Simulation summary

Cu3Au-type HfIr3(110) with an orthorhombic Ru5Si3(110) overlayer by r2SCAN+rVV10 -> work of interfacial separation 5.66 J m⁻², shortest interatomic distance across the interface 2.24 angstrom, ΔΦ (Ru5Si3 relative to HfIr3) -0.03 eV
tetragonal CuInSe2(110) with a tetragonal ZnSnAs2(110) overlayer by r2SCAN+rVV10 -> work of separation (WoS) 1.33 J m⁻², shortest interatomic distance across the interface 2.34 angstrom, interface dipole energy -0.08 eV
tetragonal CuInS2(101) with a cubic CuI(110) overlayer by r2SCAN+rVV10 -> work of separation (WoS) 0.56 J m⁻², shortest interatomic distance across the interface 2.16 angstrom, interface dipole energy -0.04 eV
trigonal Ge2Sb2Te5(0001) with a cubic LaAlO3(110) overlayer by r2SCAN+rVV10 -> work of interfacial separation 0.37 J m⁻², shortest interatomic distance across the interface 3.18 angstrom, interface dipole potential 0.12 eV
pyroxene-type BiGaO3(001) with a triclinic HfZrO4(001) [baddeleyite (001)] overlayer by r2SCAN+rVV10 -> work of interfacial separation 2.11 J m⁻², shortest interatomic distance across the interface 1.85 angstrom, interface dipole potential -0.403 eV
tetragonal AgAlS2(101) with a tetragonal AgGaS2(101) overlayer by r2SCAN+rVV10 -> work of separation (WoS) 1.35 J m⁻², shortest interatomic distance across the interface 2.25 angstrom, interface dipole energy -0.40 eV
RuAl(110) in contact with TiB(210) by r2SCAN+rVV10 (remark: this method failed its lab check) -> work of separation (WoS) 4.63 J m⁻², work of adhesion (limited to the metal's work of cohesion) 4.63 J m⁻², Young's contact angle 45 degrees
orthorhombic perovskite YScO3(100) with a cubic AlAs(110) overlayer, coincidence cell 2 by r2SCAN+rVV10 -> work of interfacial separation 1.90 J m⁻², shortest interatomic distance across the interface 1.79 angstrom, interface dipole potential 1.32 eV
Pm-3m Ni3Si(100) on Fm-3m MgO(100), fit 2 by r2SCAN+rVV10 (remark: this method failed a lab check: work of separation) -> work of interfacial separation 1.12 J m⁻²
orthorhombic FeSe2(010) with an orthorhombic NbB(111) overlayer by r2SCAN+rVV10 (remark: this method failed a lab check: work of separation) -> work of interfacial separation 2.16 J m⁻²
P21/c HfO2(10-1) on I41/a SrZnF4(101) by r2SCAN+rVV10 -> work of interfacial separation 1.51 J m⁻², shortest interatomic distance across the interface 1.93 angstrom, interface dipole potential 0.50 eV
P6/mmm YSi2(10-10) on Cmce BaB2Se6(001) by r2SCAN+rVV10 (remark: this method failed a lab check: work of separation) -> work of interfacial separation 0.29 J m⁻²